Calculated properties

compound  space group  theory  volume of the unit cell [Å³]  number of formula units Z
monoclinic Ga4NPAs2  C2  GFN1-xTB (tight binding)  653.1  4